At the at 532 nm, r2SCAN carried to HSE06's gap by Miller's rule level, monoclinic Zn(IO$_{3}$)(OH) [#9] shows a maximum second-order NLO coefficient d with the second harmonic co-polarized with the 532 nm pump of 4.89 pm/V, a powder SHG coefficient at 532 nm of 3.32 pm/V, a NLO FOM d²/n³ (phase-matched, 532 nm) of 0.00 pm²/V² and a d$_{eff}$ (532 nm, best phase-matching direction) of 0.00 pm/V.